DFT results

CaCuAs in P63/mmc, vacancy on the As sublattice (V_{As}); HSE06 (remark: further charges may be stable); trap level E_t − E_v (+1/0): 0.49 eV; trap depth E_c − E_t (+1/0): 0.02 eV
monoclinic aluminium niobate, Nb self-interstitial (Nb_{i}); HSE06; trap level E_t − E_v (+2/+1): 3.78 eV; trap depth E_c − E_t (+2/+1): 1.33 eV; trap level E_t − E_v (+1/0): 4.25 eV; trap depth E_c − E_t (+1/0): 0.86 eV; trap level E_t − E_v (0/−1): 4.55 eV; trap depth E_c − E_t (0/−1): 0.56 eV
Ba2MgGa2P4 in C2/m, substitutional La impurity at the Ba site (La_{Ba}); DD-RSH-CAM; trap level E_t − E_v (+1/0): 0.96 eV; trap depth E_c − E_t (+1/0): 0.01 eV
Cd4Se3S in Pmn21, substitutional F impurity at the Se site (F_{Se}), on the 4b lattice site at 0.25, 0.33, 0.12; r2SCAN+rVV10 with HSE06 band edges (remark: further charges may be stable); trap level E_t − E_v (+1/−1): 1.69 eV; trap depth E_c − E_t (+1/−1): 0.04 eV
SbAsSe3 in Pnma, interstitial H (H_{i}); DD-RSH-CAM; trap level E_t − E_v (+1/0): 0.84 eV; trap depth E_c − E_t (+1/0): 0.00 eV
4H-carborundum in P63mc, Si on the C site complexed with a substitutional Sc impurity at the Si site (Si_{C}–Sc_{Si}); r²SCAN (remark: Sc_Si–Si_C(+4) may not be converged); trap level E_t − E_v (+4/+3): -0.15 eV
SrGa2As2 in P2/m, Si on As's site, site 2m at 0.45 0 0.25; r2SCAN with HSE06 band edges; trap level E_t − E_v (0/−1): 0.01 eV; trap depth E_c − E_t (0/−1): 0.81 eV
AuGeAs in C2, substitutional S impurity at the As site (S_{As}); DD-RSH-CAM; trap level E_t − E_v (+1/0): 0.26 eV; trap depth E_c − E_t (+1/0): 0.00 eV
magnesium orthogermanate in Imma, O self-interstitial (O_{i}); HSE06; trap level E_t − E_v (+1/0): 1.16 eV; trap depth E_c − E_t (+1/0): 3.77 eV; trap level E_t − E_v (0/−2): 3.30 eV; trap depth E_c − E_t (0/−2): 1.63 eV
Mg3V2O8 in R-3m, interstitial O; r2SCAN with HSE06 band edges; trap level E_t − E_v (0/−1): 3.58 eV; trap level E_t − E_v (−1/−2): 3.86 eV; trap depth E_c − E_t (−1/−2): 1.11 eV
GaVO4 in Cmcm, Ga on V's site; r2SCAN with HSE06 band edges; trap level E_t − E_v (−1/−2): 2.47 eV; trap depth E_c − E_t (−1/−2): 2.30 eV
Bi3SbO7 in P-1, substitutional Sn impurity at the Bi site (Sn_{Bi}), 2i site at (0.26, 0.54, 0.37); r2SCAN with HSE06 band edges; trap level E_t − E_v (+1/−1): 1.58 eV; trap depth E_c − E_t (+1/−1): 1.94 eV